formula; symmetry; case; theory; result
SrTi₀.₅Hf₀.₅O₃–KSbO₃ heterointerface (substrate: SrTiO₃(001)); -; -; a dielectric-dependent hybrid + spin-orbit coupling; "hole barrier from the first layer into the second 0.308 eV; computed first layer's gap 4.808 eV; computed second layer's gap 1.436 eV"
TlCu₃Se₃; R3̄, rhombohedral; -; r²SCAN; volume 22.5 Å³ per atom
YScTeO₆; P3̄1c, trigonal; at 300 K; r²SCAN; "frequency below which heat is carried in 100 nm grains (50%) 88 cm-1; frequency below which heat is carried in 100 nm grains (90%) 228 cm-1"
Lu₂SnAt₂; R3̄m, rhombohedral; -; HSE06; "computed least direct gap 1.07 eV; computed band gap with spin-orbit coupling 0.00 eV"